Within r2SCAN, Ti₄GaC₃ MAX phase is found to have a line resistivity at 8 nm linewidth and 300 K (square cross-section, r2SCAN with any spin-orbit coupling correction) of 30.2 μΩ-cm, a r2SCAN Drude scattering time τ of electrons at 300 K, including any SOC correction of 26.1 fs, a Ziman resistivity ρe-ph at T = 77 K (r²SCAN plus SOC correction, if any) of 2.35 μΩ-cm, a plasma frequency (r2SCAN, with any SOC correction) of 3.13 eV, a phonon-limited TCR at 300 K (r2SCAN, including any SOC correction) of 0.420 % per K and a ratio of worst-direction to best-direction resistivity in r2SCAN, after any SOC correction of 5.47.
Within r2SCAN, LaCdAl (C2/m) is found to have a line resistivity at 8 nm linewidth and 300 K (square cross-section, r2SCAN with any spin-orbit coupling correction) of 77.7 μΩ-cm, a Drude transport lifetime τtr at T = 300 K of 13.4 fs, a Ziman resistivity ρe-ph at T = 77 K (r²SCAN plus SOC correction, if any) of 10.94 μΩ-cm, an intraband plasma energy at the r2SCAN level of 2.48 eV, a phonon-limited TCR at 300 K (r2SCAN, including any SOC correction) of 0.353 % per K and a ratio of worst-direction to best-direction resistivity in r2SCAN, after any SOC correction of 1.88.
calcium gallium germanide (CaGaGe) (P6₃/mmc) was studied in r2SCAN, where its line resistivity at 8 nm linewidth and 300 K (square cross-section, r2SCAN with any spin-orbit coupling correction) equals 98.7 μΩ-cm, its r2SCAN Drude scattering time τ of electrons at 300 K, including any SOC correction equals 8.8 fs, its phonon contribution to the electrical resistivity at 77 K (Ziman formula) equals 21.96 μΩ-cm, its plasma frequency (r2SCAN, with any SOC correction) equals 2.24 eV, its phonon-limited TCR at 300 K (r2SCAN, including any SOC correction) equals 0.349 % per K and its ratio of worst-direction to best-direction resistivity in r2SCAN, after any SOC correction equals 1.88.
Within r2SCAN, titanium beryllium boride (Ti₅Be₂B₈) (Cmmm) is found to have a line resistivity at 8 nm linewidth and 300 K (square cross-section, r2SCAN with any spin-orbit coupling correction) of 26.0 μΩ-cm, a r2SCAN Drude scattering time τ of electrons at 300 K, including any SOC correction of 23.4 fs, a Ziman resistivity ρe-ph at T = 77 K (r²SCAN plus SOC correction, if any) of 0.73 μΩ-cm, a plasma frequency (r2SCAN, with any SOC correction) of 3.57 eV, a phonon-limited (1/ρ)(dρ/dT) at T = 300 K of 0.493 % per K and a ratio of worst-direction to best-direction resistivity in r2SCAN, after any SOC correction of 1.45.
YCu6Si2 (P4/mmm) (spin-orbit: if heavy) was studied in r2SCAN, where its line resistivity at 8 nm linewidth and 300 K (square cross-section, r2SCAN with any spin-orbit coupling correction) equals 20.2 μΩ-cm.
Within r2SCAN, B1 scandium arsenide is found to have a line resistivity at 8 nm linewidth and 300 K (square cross-section, r2SCAN with any spin-orbit coupling correction) of 69.1 μΩ-cm, a r2SCAN Drude scattering time τ of electrons at 300 K, including any SOC correction of 39.7 fs, a Ziman resistivity ρe-ph at T = 77 K (r²SCAN plus SOC correction, if any) of 1.77 μΩ-cm, a plasma frequency (r2SCAN, with any SOC correction) of 2.60 eV, a phonon-limited TCR at 300 K (r2SCAN, including any SOC correction) of 0.391 % per K and a ratio of worst-direction to best-direction resistivity in r2SCAN, after any SOC correction of 1.00.